Computed values

Sr2Ag3GaSn4 (space group P-4m2); r²SCAN; bare intraband plasma frequency ħω_p 4.55 eV; lowest bare plasma energy over all polarisations 1.77 eV; lowest plasmon excitation energy 11.89 eV; solar absorptance αs (opaque) 42 %; daylight transmission at 10 nm thickness 25 %; width of the hyperbolic region 0.00 eV
TiCl3 (space group P-1); r2SCAN+U+rVV10; K/G 1.67; speed of sound (longitudinal) 3.52 km/s; S-wave velocity VS 2.03 km/s; average sound velocity 2.25 km/s; Debye temperature 232 K; minimal lattice thermal conductivity (k_min) 0.51 W m-1 K-1